Calculated properties

Task: estimate the r2SCAN meta-GGA result for hexagonal CeReH9 in P6_3/mmc.
Answer: electrons per atom (filled shells, Ce 5d) 1.5, band centre from the Fermi level (filled shells, Ce 5d) -5.82 eV, electrons per atom (filled shells, Ce 4f) 1.5, band centre from the Fermi level (filled shells, Ce 4f) -0.38 eV, electrons per atom (filled shells, Re 5d) 6.0 and band centre from the Fermi level (filled shells, Re 5d) -5.86 eV

Task: estimate the r2SCAN meta-GGA result for orthorhombic MgNiGa4 in Cmcm.
Answer: electrons per atom (filled shells, Ni 3d) 8.9, band centre from the Fermi level (filled shells, Ni 3d) -2.31 eV, electrons per atom (filled shells, Ga 4s) 1.2, band centre from the Fermi level (filled shells, Ga 4s) -6.46 eV, electrons per atom (filled shells, Ga 4p) 2.3 and band centre from the Fermi level (filled shells, Ga 4p) -3.98 eV

Task: estimate the r2SCAN+rVV10 result for triclinic C19H11Br2NO in P-1.
Answer: electrons per atom (filled shells, C 2p) 2.8, band centre from the valence band top (filled shells, C 2p) -5.02 eV, electrons per atom (filled shells, H 1s) 0.7, band centre from the valence band top (filled shells, H 1s) -6.03 eV, electrons per atom (filled shells, O 2p) 4.6 and band centre from the valence band top (filled shells, O 2p) -3.65 eV

Q: What does r2SCAN+rVV10 give for SrFeC in P4/nmm?
A: The electrons per atom (filled shells, Fe 3d) is 6.8, the band centre from the Fermi level (filled shells, Fe 3d) is -2.67 eV, the electrons per atom (filled shells, C 2p) is 3.6 and the band centre from the Fermi level (filled shells, C 2p) is -4.24 eV.

Q: What does r2SCAN+U give for triclinic Bi2V3(PO4)6 in P1?
A: The electrons per atom (filled shells, Bi 6s) is 1.8, the band centre from the valence band top (filled shells, Bi 6s) is -9.39 eV, the electrons per atom (filled shells, Bi 6p) is 1.2, the band centre from the valence band top (filled shells, Bi 6p) is -5.35 eV, the electrons per atom (filled shells, V 3d) is 2.9 and the band centre from the valence band top (filled shells, V 3d) is -4.07 eV.

Q: What does r2SCAN meta-GGA give for monoclinic Tl2CrO4 in C2/m?
A: The electrons per atom (filled shells, O 2p) is 4.7 and the band centre from the valence band top (filled shells, O 2p) is -2.46 eV.

Q: What does r2SCAN meta-GGA give for orthorhombic Pd4GaSi in Pnma?
A: The electrons per atom (filled shells, Pd 4d) is 9.3, the band centre from the Fermi level (filled shells, Pd 4d) is -3.26 eV, the electrons per atom (filled shells, Ga 4s) is 1.2, the band centre from the Fermi level (filled shells, Ga 4s) is -6.88 eV, the electrons per atom (filled shells, Ga 4p) is 2.1 and the band centre from the Fermi level (filled shells, Ga 4p) is -3.46 eV.

Task: estimate the r2SCAN meta-GGA result for monoclinic Sc6AsP2S3 in C2/m.
Answer: electrons per atom (filled shells, P 3p) 4.1, band centre from the Fermi level (filled shells, P 3p) -3.59 eV, electrons per atom (filled shells, S 3p) 4.8 and band centre from the Fermi level (filled shells, S 3p) -5.26 eV

Task: estimate the r2SCAN meta-GGA result for monoclinic Ba3Au8Sn3 in C2/m.
Answer: electrons per atom (filled shells, Ba 5p) 6.0, band centre from the Fermi level (filled shells, Ba 5p) -13.65 eV, electrons per atom (filled shells, Au 5d) 9.7, band centre from the Fermi level (filled shells, Au 5d) -4.50 eV, electrons per atom (filled shells, Sn 5s) 1.7 and band centre from the Fermi level (filled shells, Sn 5s) -7.30 eV

Q: What does r2SCAN meta-GGA give for ScNiIn2 in Cmcm?
A: The electrons per atom (filled shells, Sc 3d) is 1.8, the band centre from the Fermi level (filled shells, Sc 3d) is -1.72 eV, the electrons per atom (filled shells, Ni 3d) is 8.9, the band centre from the Fermi level (filled shells, Ni 3d) is -1.81 eV, the electrons per atom (filled shells, In 5s) is 1.1 and the band centre from the Fermi level (filled shells, In 5s) is -6.16 eV.

Q: What does r2SCAN meta-GGA give for Li8USe6 in R-3?
A: The electrons per atom (filled shells, U 6d) is 2.4, the electrons per atom (filled shells, U 5f) is 2.7, the band centre from the valence band top (filled shells, U 5f) is -0.67 eV, the electrons per atom (filled shells, Se 4p) is 5.1 and the band centre from the valence band top (filled shells, Se 4p) is -2.21 eV.

Task: estimate the r2SCAN meta-GGA result for tetragonal CrMn2Ni9 in P4/mmm.
Answer: electrons per atom (filled shells, Cr 3d) 5.2, band centre from the Fermi level (filled shells, Cr 3d) -2.15 eV, electrons per atom (filled shells, Mn 3d) 5.7, band centre from the Fermi level (filled shells, Mn 3d) -2.56 eV, electrons per atom (filled shells, Ni 3d) 8.8 and band centre from the Fermi level (filled shells, Ni 3d) -2.18 eV